Calculated properties

Calculations on BeMnSiO4 (I-4) with r²SCAN+U yield a crystal density of 3.46 g cm⁻³.